Computed values

| crystal | symmetry | theory | magnetic moment [μB per formula unit] |
|---|---|---|---|
| SbSeTh | P4/nmm | r2SCAN+rVV10 | 0.00 |